Computed values

## substitutional N on the As site at the Al0.25Ga0.75As/GaAs(001) interface, impurity sheet density 1.56×10¹⁴ cm⁻²
HSE06 results
interface segregation energy with respect to a bulk-like site in GaAs: -0.34 eV
interface segregation energy with respect to a bulk-like site in Al0.25Ga0.75As: -0.01 eV
energy of partitioning from GaAs into Al0.25Ga0.75As: -0.33 eV
band offset shift (Al0.25Ga0.75As − GaAs): 0.05 eV

## Sn in place of Si at the interface of NiSi(010) on Si(001), 1.69×10¹⁴ per cm²
HSE06 results
remark: an idealized interface; the same calculation in r2SCAN failed its lab check
segregation energy from bulk Si: -0.45 eV
interface segregation energy with respect to a bulk-like site in NiSi: -0.81 eV
partition energy ΔE_part (NiSi − Si): 0.37 eV
Schottky barrier height change for electrons relative to the clean interface: -0.05 eV

## substitutional N impurity (Ge or Si site) at the Si0.5Ge0.5-on-Si(110) interface, impurity sheet density 1.19×10¹⁴ cm⁻²
HSE06 results
remark: another sort of site lies lower; the alloy is an ordered stand-in
segregation energy from bulk Si: -0.10 eV
interface segregation energy with respect to a bulk-like site in Si0.5Ge0.5: 0.01 eV
partition energy ΔE_part (Si0.5Ge0.5 − Si): -0.11 eV
band offset shift (Si0.5Ge0.5 − Si): -0.01 eV

## chlorine at an interfacial interstitial position in the WSi2(110)/Si(001) contact, impurity sheet density 1.12×10¹⁴ cm⁻²
r2SCAN results
remark: another sort of site lies lower; an idealized interface; this method failed its lab check
segregation energy from bulk Si: -2.73 eV
interface segregation energy with respect to a bulk-like site in WSi2: -8.71 eV
partition energy ΔE_part (WSi2 − Si): 5.98 eV
Schottky barrier height change for electrons relative to the clean interface: 0.03 eV